Computed values

Compound & Space group & Method & Absorption of a small sphere in water (400 to 700 nm) [μm²/μm³] & Absorption of a small sphere in water (700 to 1350 nm) [μm²/μm³] \\
\hline
CePd2Ga3 & P6/mmm & DFT-r2SCAN & 21 & 5.8 \\
tetragonal La$_{2}$Pt$_{4}$AuAl$_{3}$ intermetallic & P-4m2, #115 & DFT-r2SCAN & 20 & 5.7 \\
PdZnInGa & Cm & DFT-r2SCAN & 13 & 3.9 \\
tetragonal Pd$_{6}$CuSn intermetallic & P4/mmm, #123 & DFT-r2SCAN & 18 & 5.0 \\
tetragonal Pd$_{5}$Sn$_{7}$ intermetallic & I4mm, #107 & DFT-r2SCAN & 16 & 3.7 \\
rhombohedral SrCaIrZn intermetallic & R3m, #160 & r2SCAN+rVV10 & 26 & 9.9 \\
tetragonal SrAu$_{3}$Al$_{4}$ intermetallic & P4/mmm, #123 & DFT-r2SCAN & 26 & 3.3 \\
orthorhombic Mn$_{2}$AsP & Pmma, #51 & DFT-r2SCAN & 22 & 6.1 \\
hexagonal calcium nickel copper arsenide (Ca$_{2}$NiCuAs$_{2}$) & P-6m2, #187 & DFT-r2SCAN & 17 & 11 \\
cubic silver zinc fluoride (Ag$_{2}$Zn$_{2}$F$_{7}$) & Fd-3m, #227 & DFT-r2SCAN & 5.6 & 1.7 \\
cubic La$_{8}$GeSe$_{7}$ & Fm-3m, #225 & r2SCAN+rVV10 & 22 & 23 \\
tetragonal Zr$_{4}$IrAg intermetallic & P4/mmm, #123 & DFT-r2SCAN & 14 & 4.5 \\
tetragonal Sc$_{2}$Zn$_{2}$Sn intermetallic & P4/mbm, #127 & DFT-r2SCAN & 15 & 5.2 \\
rhombohedral Ta$_{6}$Nb intermetallic & R-3, #148 & DFT-r2SCAN & 18 & 3.7 \\
rhombohedral Sc$_{2}$Cu$_{3}$Ga intermetallic & R-3m, #166 & DFT-r2SCAN & 24 & 5.5 \\
orthorhombic Ta$_{6}$Mo$_{5}$Pd intermetallic & Immm, #71 & DFT-r2SCAN & 11 & 3.6 \\
orthorhombic V$_{2}$MnIr$_{3}$ intermetallic & Cmmm, #65 & DFT-r2SCAN & 7.5 & 3.2 \\
NdNiGa & Pnma & DFT-r2SCAN & 15 & 5.8 \\
orthorhombic Sr$_{3}$TlBi$_{2}$ intermetallic & Immm, #71 & r2SCAN+rVV10 & 14 & 4.1 \\
PaCo2Ni & P4/mmm & DFT-r2SCAN & 5.8 & 3.3 \\
tetragonal ruthenium silicide (Ru$_{3}$Si) & P4/mmm, #123 & DFT-r2SCAN & 8.3 & 2.8 \\
orthorhombic zirconium gold carbide (Zr$_{3}$AuC) & Cmcm, #63 & DFT-r2SCAN & 19 & 5.1 \\
monoclinic yttrium palladium germanide (Y$_{3}$Pd$_{2}$Ge$_{4}$) & C2/m, #12 & DFT-r2SCAN & 14 & 6.1 \\
orthorhombic Sr$_{2}$Pd$_{5}$Cu$_{5}$ intermetallic & Pmmm, #47 & DFT-r2SCAN & 20 & 6.8 \\
orthorhombic NiIn$_{3}$ intermetallic & Pnma, #62 & DFT-r2SCAN & 10 & 2.9 \\
Ag5AuSn2 & Pbam & DFT-r2SCAN & 18 & 2.3 \\
rhombohedral Fe$_{4}$Co$_{3}$ intermetallic & R3m, #160 & DFT-r2SCAN & 15 & 5.2 \\
monoclinic TiW$_{4}$Cr intermetallic & C2/m, #12 & DFT-r2SCAN & 11 & 3.9 \\
tetragonal magnesium gold telluride (MgAu$_{5}$Te) & P4/mmm, #123 & DFT-r2SCAN & 21 & 3.9 \\
tetragonal Pd$_{3}$Hg intermetallic & I4/mmm, #139 & DFT-r2SCAN & 20 & 4.4 \\
BaPd3Rh4O12 & Im-3 & DFT-r2SCAN & 12 & 7.6 \\
tetragonal barium palladium tin antimonide (Ba$_{2}$Pd$_{4}$SnSb$_{3}$) & P-4m2, #115 & DFT-r2SCAN & 28 & 7.4 \\